DFT results

Q: What does r2SCAN give for Sr4Pb4S4TeSe3 (space group R3m)?
A: The unit-cell volume (hexagonal axes) is 1420 Å³, the number of atoms in the cell is 48 and the volume per atom is 29.57 Å³.

Q: What does r2SCAN-L give for hexagonal CuS?
A: The unit cell volume is 204.5 Å³, the number of atoms in the cell is 12 and the volume per atom is 17.04 Å³.

Q: What does r2SCAN give for MgHgO2 (space group R-3m)?
A: The cell volume (hexagonal axes, 12 atoms) is 159.2 Å³.

Task: estimate the HSE06 result for orthorhombic Zn$_{4}$Ag$_{3}$CuLi (space group #44).
Answer: unit cell volume 274.4 Å³, number of formula units Z 2 and volume per atom 15.24 Å³

Task: estimate the r2SCAN result for tetragonal TlSb$_{2}$O$_{6}$ (space group #136).
Answer: volume of the conventional unit cell (18 atoms) 236.7 Å³

Q: What does PET-OMat-S (machine-learned potential) give for B2 AuZn (space group Pm-3m)?
A: The cell volume is 32.33 Å³, the number of formula units Z is 1 and the volume per atom is 16.16 Å³.

Task: estimate the MACE-MPA-0+D3(BJ) (machine-learned potential) result for CsLiSnBr2Cl4 (space group C2).
Answer: unit cell volume (18 atoms) 595.4 Å³

Q: What does PBEsol give for Li2SnF6 (space group P-31m)?
A: The volume of the conventional unit cell (9 atoms) is 97.38 Å³.

Task: estimate the rVV10 result for trigonal Nb$_{4}$Se$_{7}$S (space group #156).
Answer: unit cell volume 268.5 Å³ and number of formula units Z 1

Q: What does PBE give for rhombohedral TiMgSe$_{3}$ (space group #148)?
A: The unit cell volume (hexagonal axes) is 677.1 Å³, the number of atoms in the cell is 30 and the volume per atom is 22.57 Å³.

Q: What does PBE give for rhombohedral Cu$_{3}$LiO$_{2}$ (space group #166)?
A: The cell volume V (hexagonal axes) is 238.0 Å³ and the number of formula units Z is 3.

Q: What does r2SCAN+U give for rhombohedral FeLuF$_{6}$ (space group #148)?
A: The unit cell volume (hexagonal axes) is 364.6 Å³ and the number of formula units Z is 3.

Q: What does r2SCAN+rVV10 give for monoclinic MnPbBr$_{4}$ (space group #10)?
A: The volume of the unit cell (Z = 1) is 184.3 Å³.

Q: What does HSE06 give for trigonal Al$_{2}$CoF$_{9}$ (space group #164)?
A: The unit cell volume (12 atoms) is 148.4 Å³.

Q: What does r2SCAN give for cubic TaBaO$_{3}$ (space group #221)?
A: The cell volume (5 atoms) is 68.50 Å³.

Task: estimate the SevenNet-0 (machine-learned potential) result for cubic Mn$_{2}$MgSe$_{4}$ (space group #227).
Answer: unit cell volume (56 atoms) 1292 Å³